Simulation summary

Sc8OsCu2 in C2/m was studied in DFT (r2SCAN), where its cell volume V (Z = 2) equals 446.2 Å³ and its volume per atom equals 20.28 Å³.
NaAgPdSe2 in Cmc2_1 was studied in r²SCAN+rVV10, where its cell volume V equals 407.8 Å³ and its number of atoms in the cell equals 20.
BaNiGe in C2/m was studied in DFT (r2SCAN), where its cell volume V (12 atoms) equals 303.1 Å³ and its volume per atom equals 25.26 Å³.
Ni3Pt2 in R-3m was studied in DFT (r2SCAN), where its cell volume V (hexagonal axes, 15 atoms) equals 194.2 Å³.
Within revTPSS, CrOCl in Pmmn (remark: it relaxed far from the starting structure) is found to have a cell volume V of 116.4 Å³ and a number of atoms in the cell of 6.
Rb3U2PuO9 in P-3m1 was studied in DFT (r2SCAN), where its cell volume V (Z = 1) equals 243.9 Å³.
Within DFT (r2SCAN), ZnSn3 in P6_3/mmc is found to have a cell volume V of 194.4 Å³ and a number of formula units Z of 2.
Within hybrid DFT (HSE06), Ni4GeSi in P4/mmm is found to have a cell volume V of 75.50 Å³ and a number of formula units Z of 1.
Within rSCAN, SnSi5C3Ge3 in P3m1 is found to have a cell volume V (Z = 1) of 187.9 Å³.
Within hybrid DFT (HSE06), NaSbSe2 in Fdd2 is found to have a cell volume V of 859.5 Å³ and a number of atoms in the cell of 32.
IrAg3 in Cmmm was studied in DFT (LDA), where its cell volume V (Z = 2) equals 123.1 Å³.
Within WC, KRb3Li4Te4 in I4mm is found to have a cell volume V of 749.9 Å³ and a number of formula units Z of 2.